tetragonal Ag₂HgI₄ (P4̄2m)
functional: r2SCAN+rVV10
electrons per atom (filled shells, Ag 4d): 9.9
band centre from the valence band top (filled shells, Ag 4d): -2.84 eV
electrons per atom (filled shells, Hg 5d): 10
band centre from the valence band top (filled shells, Hg 5d): -6.55 eV
electrons per atom (filled shells, I 5p): 5.4
band centre from the valence band top (filled shells, I 5p): -2.14 eV

trigonal NaAgPuCl₆ (P3̄1c)
functional: r2SCAN+U
electrons per atom (filled shells, Ag 4d): 9.9
band centre from the valence band top (filled shells, Ag 4d): -1.38 eV
electrons per atom (filled shells, Pu 6d): 2.2
electrons per atom (filled shells, Pu 5f): 4.8
band centre from the valence band top (filled shells, Pu 5f): -2.02 eV
electrons per atom (filled shells, Cl 3p): 5.4

Pt₀.₂₅₄Al₀.₇₄₆ (Fm3̄m), statistically disordered mixed crystal
functional: r2SCAN meta-GGA
mixing energy: -516.9 meV/atom
interaction parameter: -2.728 eV per shared site
density: 7.64 g/cm³
volume above Vegard's law: -3.8 %

orthorhombic CdSnSbP (I2₁2₁2₁)
functional: HSE06 hybrid DFT
calculated band gap: 0.38 eV

rhombohedral PdAu₂Zn₂ (R3̄m)
functional: vdW-DF-cx
calculated band gap: 0.00 eV

KNbS2 (P63/mmc)
functional: HSE06 + SOC
undoped conductivity over relaxation time (a, 900 K): 0.0041 ×10¹⁸ per Ω m s

orthorhombic RbKPdCl₄ (Pmmm)
functional: r2SCAN+rVV10
distance to the next valence band: 0.00 eV

C15H12N4O4 (P-1)
functional: r2SCAN+rVV10 shifted to the HSE06 gap
refractive index at 589 nm (at 36° from c): 1.52
refractive index at 589 nm (at 15° from b): 2.01
refractive index at 589 nm (at 49° from a): 2.10

tetragonal RhIn₃ (P4₂/mnm)
functional: r2SCAN meta-GGA
energy of formation: -0.39 eV per atom

Ra2CmTaO6 (Fm-3m)
functional: r2SCAN meta-GGA
field gradient Vzz (Ra): -0.006 ×10²¹ V/m²
field gradient's asymmetry (Ra): 0.00
field gradient Vzz (Ta): -0.007 ×10²¹ V/m²
field gradient's asymmetry (Ta): 0.00
quadrupole coupling size (Ta): 0.537 MHz
highest NQR line (Ta): 0.115 MHz

tetragonal CuAgSn (P4/nmm)
functional: BEEF-vdW
volume: 21.2 Å³ per atom

C3AsN3F8 (C2/c), (001) surface
functional: r2SCAN+rVV10
surface energy: 0.08 J/m²

monoclinic Cu₂ZnSnTe₂Se₂ (C2)
functional: r2SCAN+rVV10
energy above hull: 36 meV/atom
cohesive energy: 3.32 eV/atom
density: 5.92 g/cm³
formation energy with spin-orbit coupling: -0.338 eV/atom

La5AgTi2O7S5 (Pnma)
functional: r2SCAN meta-GGA
hole mass (along b): 1.1 m_e
hole mass (along a): 3.3 m_e
hole mass (along c): 3.5 m_e

orthorhombic NaCoNp₂O₈ (Cmmm)
functional: r2SCAN meta-GGA
energy above hull: 120 meV/atom
cohesive energy: 5.55 eV/atom
density: 7.46 g/cm³
formation energy with spin-orbit coupling: -2.487 eV/atom

hexagonal YRhCu (P6̄m2)
functional: r2SCAN meta-GGA
nearest neighbours (Rh–Cu): 2.44 Å
nearest neighbours (Y–Rh): 3.03 Å